r2SCAN+rVV10 shifted to the HSE06 gap predicts that Cs2CdI3Br (space group Immm) has an onset of direct absorption at 1 per μm of 3.00 eV, a calculated onset above band gap of 0.30 eV, an onset of direct absorption at 10 per μm of 3.74 eV, a direct absorption at 589 nm of 0.00 per μm and an efficiency of an ideal solar cell 0.5 μm thick by direct absorption of 4.1 %. r2SCAN shifted to the HSE06 gap predicts that chalcopyrite CuAlS2 (space group I-42d) has an onset of direct absorption at 1 per μm of 3.35 eV, a calculated onset above band gap of 0.19 eV, an onset of direct absorption at 10 per μm of 4.16 eV, a direct absorption at 589 nm of 0.00 per μm and an efficiency of an ideal solar cell 0.5 μm thick by direct absorption of 2.1 %. r2SCAN shifted to the HSE06 gap+SOC predicts that Rb3I2Cl (space group P-3m1) has an onset of direct absorption at 1 per μm of 4.72 eV, a calculated onset above band gap of 0.13 eV, an onset of direct absorption at 10 per μm of 5.75 eV, a direct absorption at 589 nm of 0.00 per μm and an efficiency of an ideal solar cell 0.5 μm thick by direct absorption of 0.0 %. r2SCAN+rVV10 shifted to the HSE06 gap predicts that Pr2O2IBr (space group P4mm) (remark: 4f levels left out) has an onset of direct absorption at 1 per μm of 5.15 eV, a calculated onset above band gap of 0.27 eV, an onset of direct absorption at 10 per μm of 5.61 eV, a direct absorption at 589 nm of 0.00 per μm and an efficiency of an ideal solar cell 0.5 μm thick by direct absorption of 0.0 %. r2SCAN+rVV10 shifted to the HSE06 gap gives Hg3HfSe2Cl6 (space group P-3m1) an onset of direct absorption at 1 per μm of 4.30 eV, a calculated onset above band gap of 0.19 eV, an onset of direct absorption at 10 per μm of 4.64 eV, a direct absorption at 589 nm of 0.00 per μm and an efficiency of an ideal solar cell 0.5 μm thick by direct absorption of 0.0 %. r2SCAN shifted to the HSE06 gap gives CuHfF6 (space group C2/m) an onset of direct absorption at 1 per μm of 4.82 eV, a calculated onset above band gap of 0.02 eV, an onset of direct absorption at 10 per μm of 5.70 eV, a direct absorption at 589 nm of 0.00 per μm and an efficiency of an ideal solar cell 0.5 μm thick by direct absorption of 0.0 %. r2SCAN shifted to the HSE06 gap predicts that Na2ZnPt2O6 (space group C2/m) has an onset of direct absorption at 1 per μm of 3.84 eV, a calculated onset above band gap of 0.18 eV, an onset of direct absorption at 10 per μm of 4.22 eV, a direct absorption at 589 nm of 0.00 per μm and an efficiency of an ideal solar cell 0.5 μm thick by direct absorption of 0.2 %. r2SCAN shifted to the HSE06 gap gives RbTl4F5 (space group I4/m) an onset of direct absorption at 1 per μm of 3.77 eV, a calculated onset above band gap of 0.00 eV, an onset of direct absorption at 10 per μm of 3.87 eV, a direct absorption at 589 nm of 0.00 per μm and an efficiency of an ideal solar cell 0.5 μm thick by direct absorption of 0.3 %. r2SCAN+rVV10 shifted to the HSE06 gap gives NpP2O6F2 (space group C2/m) an onset of direct absorption at 1 per μm of 3.86 eV, a calculated onset above band gap of 0.20 eV, an onset of direct absorption at 10 per μm of 5.57 eV, a direct absorption at 589 nm of 0.00 per μm and an efficiency of an ideal solar cell 0.5 μm thick by direct absorption of 0.1 %. r2SCAN shifted to the HSE06 gap gives Y3IrO6 (space group R-3) an onset of direct absorption at 1 per μm of 3.99 eV, a calculated onset above band gap of 0.14 eV, an onset of direct absorption at 10 per μm of 4.98 eV, a direct absorption at 589 nm of 0.00 per μm and an efficiency of an ideal solar cell 0.5 μm thick by direct absorption of 0.0 %. r2SCAN+U+rVV10 shifted to the HSE06 gap predicts that Ag2FeI4 (space group I-42m) has an onset of direct absorption at 1 per μm of 3.02 eV, a calculated onset above band gap of 0.16 eV, an onset of direct absorption at 10 per μm of 3.47 eV, a direct absorption at 589 nm of 0.00 per μm and an efficiency of an ideal solar cell 0.5 μm thick by direct absorption of 4.3 %. r2SCAN+rVV10 shifted to the HSE06 gap gives C5H10Cl2O2 (space group Cc) an onset of direct absorption at 1 per μm of 7.31 eV, a calculated onset above band gap of 0.15 eV, an onset of direct absorption at 10 per μm of 7.79 eV, a direct absorption at 589 nm of 0.00 per μm and an efficiency of an ideal solar cell 0.5 μm thick by direct absorption of 0.0 %. r2SCAN+rVV10 shifted to the HSE06 gap gives C16H18FN (space group C2) an onset of direct absorption at 1 per μm of 3.50 eV, a calculated onset above band gap of 0.03 eV, an onset of direct absorption at 10 per μm of 3.50 eV, a direct absorption at 589 nm of 0.00 per μm and an efficiency of an ideal solar cell 0.5 μm thick by direct absorption of 1.3 %. r2SCAN+rVV10 shifted to the HSE06 gap predicts that MgCdGeCl6 (space group P42nm) has an onset of direct absorption at 1 per μm of 4.29 eV, a calculated onset above band gap of 0.03 eV, an onset of direct absorption at 10 per μm of 4.30 eV, a direct absorption at 589 nm of 0.00 per μm and an efficiency of an ideal solar cell 0.5 μm thick by direct absorption of 0.0 %. r2SCAN shifted to the HSE06 gap predicts that Li2PaNpO6 (space group R-3) has an onset of direct absorption at 1 per μm of 3.17 eV, a calculated onset above band gap of 0.25 eV, an onset of direct absorption at 10 per μm of 5.05 eV, a direct absorption at 589 nm of 0.00 per μm and an efficiency of an ideal solar cell 0.5 μm thick by direct absorption of 2.4 %. r2SCAN+rVV10 shifted to the HSE06 gap predicts that Fr2TeBr4Cl2 (space group I4/mmm) has an onset of direct absorption at 1 per μm of 3.02 eV, a calculated onset above band gap of 0.36 eV, an onset of direct absorption at 10 per μm of 3.09 eV, a direct absorption at 589 nm of 0.00 per μm and an efficiency of an ideal solar cell 0.5 μm thick by direct absorption of 3.7 %.